Computed values

CuSc₃N (No. 221) by r²SCAN+rVV10 → unit-cell volume 82.50 Å³, number of atoms in the cell 5, volume per atom 16.50 Å³
Ga4As3Sb (I-42m) by GFN1-xTB (tight binding) → unit-cell volume (16 atoms) 404.2 Å³
NiAs-type magnesium selenide by BEEF-vdW → unit-cell volume (4 atoms) 84.72 Å³
Ga₃BAs₄ (No. 215) by PBEsol+D3 → unit-cell volume 161.0 Å³, number of atoms in the cell 8
Lu3Pt (Pnma) by r2SCAN meta-GGA → unit-cell volume (Z = 4) 404.2 Å³
NiCu (Pm-3m) by DFT (PBEsol) → unit-cell volume 21.63 Å³, number of atoms in the cell 2
vacancy-ordered double perovskite cesium hexachlorostannate by r2SCAN meta-GGA → unit-cell volume (Z = 4) 1143 Å³
fluorite-type nickel disilicide by GFN1-xTB (tight binding) → unit-cell volume (12 atoms) 179.6 Å³
MnAgS₂ (No. 8) by r2SCAN meta-GGA → unit-cell volume (Z = 2) 149.6 Å³
ZrHfO₂Se₂ (No. 25) by rSCAN → unit-cell volume 118.9 Å³, number of formula units Z 1
ZrScS₂ (No. 160) by r2SCAN meta-GGA → unit-cell volume (hexagonal axes) 213.8 Å³, number of atoms in the cell 12, volume per atom 17.82 Å³
CsCuS (Pnma) by r²SCAN+rVV10 → unit-cell volume 322.2 Å³, number of atoms in the cell 12
Al₃Zn₂ (No. 71) by PET-MAD-S 1.6 (machine-learned potential) → unit-cell volume (10 atoms) 155.6 Å³, volume per atom 15.56 Å³
Ba2IrPtIn4 (Amm2) by PET-OMat-S (machine-learned potential) → unit-cell volume 440.4 Å³, number of formula units Z 2
Rb₂SeCl₄IBr (No. 107) by MACE-MPA-0 (machine-learned potential) → unit-cell volume (Z = 2) 628.8 Å³
Cs2Ni3In5 (R-3m) by r2SCAN meta-GGA → unit-cell volume (hexagonal axes) 1076 Å³, number of formula units Z 3
P₄O₈ (phosphorus tetroxide) (No. 15) by r2SCAN meta-GGA → unit-cell volume (Z = 4) 692.6 Å³
LiKSe₂ (No. 194) by DFT (PBEsol) → unit-cell volume 204.5 Å³, number of formula units Z 2
AgReO4 (I41/a) by r2SCAN meta-GGA → unit-cell volume 333.4 Å³, number of atoms in the cell 24
Pb3Cd3STe5 (Pmmm) by DFT (PBE) → unit-cell volume (Z = 1) 371.0 Å³
Al₃In₃N₅P (No. 156) by DFT (PBE) → unit-cell volume (Z = 1) 173.5 Å³
Be₅Cu₅Pd₂ (No. 129) by DFT (PBEsol) → unit-cell volume 248.2 Å³, number of atoms in the cell 24
AlAuZn₂Te₄ (No. 121) by r2SCAN meta-GGA → unit-cell volume 468.5 Å³, number of atoms in the cell 16
ThTe₄ (No. 11) by r²SCAN+rVV10 → unit-cell volume (10 atoms) 383.6 Å³, volume per atom 38.36 Å³